First-principles data

[r2SCAN+U] FFeO3Se in P21/c, #14: square root of the a-axis mean-square displacement of Fe at 298 K = 0.089 Å, square root of the b-axis mean-square displacement of Fe at 298 K = 0.082 Å, root mean square atomic displacement (Fe, ∥ c, 298 K) = 0.075 Å, square root of the a-axis mean-square displacement of Se at 298 K = 0.084 Å, square root of the b-axis mean-square displacement of Se at 298 K = 0.094 Å, root mean square atomic displacement (Se, ∥ c, 298 K) = 0.073 Å
[DFT-r2SCAN] Ca4Bi6O13 in Amm2: square root of the a-axis mean-square displacement of O at 298 K = 0.124 Å, square root of the b-axis mean-square displacement of O at 298 K = 0.116 Å, root mean square atomic displacement (O, ∥ c, 298 K) = 0.101 Å
[DFT-r2SCAN] warwickite-type BMgO4Sc: square root of the a-axis mean-square displacement of B at 298 K = 0.069 Å, square root of the b-axis mean-square displacement of B at 298 K = 0.074 Å, root mean square atomic displacement (B, ∥ c, 298 K) = 0.065 Å, square root of the a-axis mean-square displacement of O at 298 K = 0.073 Å, square root of the b-axis mean-square displacement of O at 298 K = 0.087 Å, root mean square atomic displacement (O, ∥ c, 298 K) = 0.077 Å
[r2SCAN+U] O7Ti4 in P1, #1: square root of the a-axis mean-square displacement of Ti at 298 K = 0.065 Å, square root of the b-axis mean-square displacement of Ti at 298 K = 0.067 Å, root mean square atomic displacement (Ti, ∥ c, 298 K) = 0.066 Å, square root of the a-axis mean-square displacement of O at 298 K = 0.075 Å, square root of the b-axis mean-square displacement of O at 298 K = 0.075 Å, root mean square atomic displacement (O, ∥ c, 298 K) = 0.076 Å